Simulation summary

Calculations on Ca2PN3 in Cmce with hybrid DFT (HSE06) yield a theoretical band gap of 3.90 eV. With r²SCAN+rVV10, we obtain for AlPSe2S2 in P222 a density of 2.86 g/cm³, an energy above competing phases of 35 meV/atom and a cohesive energy of 3.69 eV/atom. Calculations on SrAl$_2$S$_4$ in No. 97 with PBEsol+SOC yield a shear modulus (Hill average) of 24.98 GPa, a Young's modulus (Hill average) of 61.97 GPa, an elastic constant C11 of 61.47 GPa, an elastic constant C12 of 22.12 GPa and an elastic constant C13 of 19.92 GPa. Measurements on AgBr (Fm-3m) find a zone-centre LO phonon of 138 cm⁻¹ (NaCl type) and a Debye temperature of 140 K (calorimetric, Debye fit near T = 0.3 theta). Calculations on bromargyrite (AgBr) with DFT (r2SCAN) yield a highest phonon frequency of 130 cm-1, a highest longitudinal phonon frequency at gamma of 127 cm-1, a mean phonon frequency of 75 cm-1, a Debye temperature of the mean phonon frequency of 144 K, a widest phonon gap of 0 cm-1 and a zero point energy of 14.0 meV/atom. With DFT (r2SCAN), we obtain for Sb-121 Mossbauer data on MnNiSb$_4$ in No. 10 a mean isomer shift against InSb of -0.87 mm/s. With HSE06 with spin–orbit coupling, we obtain for valence-band holes in MgNb$_2$O$_6$ in No. 136 a Seebeck coefficient at 600 K (doping 1e+18 per cm³) of 662 μV/K, a Seebeck coefficient at 600 K (doping 1e+19 per cm³) of 464 μV/K, a Seebeck coefficient at 600 K (doping 1e+20 per cm³) of 269 μV/K and a Seebeck coefficient at 600 K (doping 1e+21 per cm³) of 102 μV/K. When the interface of Ge with InP is measured, the conduction band offset is 0.04 eV (Ge's edge is the higher, (110) face, amorphous Ge on InP(110), photoemission). With r²SCAN+rVV10 with dielectric-dependent hybrid r²SCAN band edges, we obtain for F-43m InP(110) on Fd-3m Ge(110) (remark: this method missed its lab check) a conduction offset (film less substrate) of -0.01 eV. Calculations on La$_2$Pt$_4$Ga$_3$Bi in No. 115 with DFT (r2SCAN) yield a unscreened plasma energy of free electrons of 4.34 eV, a least unscreened plasma energy over polarisations of 2.19 eV, a lowest plasmon of 12.75 eV, a plasmonic quality −ε1/ε2 at 633 nm of 0.58, a sunlight absorbed by an opaque piece of 39 % and a daylight through a 10 nm film of 35 %.